formula; symmetry; method; conduction-band effective mass [m_0]
CsVO(SO4)2; P2_1/c, monoclinic; DFT (r2SCAN); 10.00